DFT results

## CaRh6Bi4 (P-6m2)
r2SCAN meta-GGA results
mean atomic volume: 19.6 Å³ per atom

## La2Ir3PdSn4 (P-4m2)
r2SCAN meta-GGA results
plasma frequency: 3.77 eV
rms Fermi velocity ⟨v_F²⟩^(1/2): 4.47 ×10⁵ m/s
ρ0λ product: 16.3 ×10⁻¹⁶ Ω m²
lowest Drude plasma frequency: 2.15 eV
maximum plasma frequency: 4.36 eV
product of bulk resistivity and mean free path (ρ0λ) along the optimal axis: 12.5 ×10⁻¹⁶ Ω m²